Calculated properties

| formula | space group | theory | tuned amount of Fock exchange in the short range [%] | second central moment of the Wannier function used in the tuning procedure [Å²] |
|---|---|---|---|---|
| AgAlO2 | P6_3/mmc | an optimally tuned hybrid (PBE-based) | 32.5 | 0.91 |